HfAs8O18 (C2/c) by r2SCAN with HSE06 band edges (remark: only lower bounds) → n type limit below conduction band 2.02 eV